First-principles data

Compound & Symmetry & Theory & Volume of the conventional unit cell (Z = 1) [Å³] \\
\hline
C22H30N12NiO8 & P-1 & r2SCAN+rVV10 & 649.7 \\